DFT results

HSE06 with spin-orbit coupling run on As2TeSe2 (C2/m) finished: inversion energy by HSE06 (negative if inverted) = 1.26 eV, band gap by HSE06 with spin-orbit coupling = 0.74 eV, topological band gap by HSE06 = 0.00 eV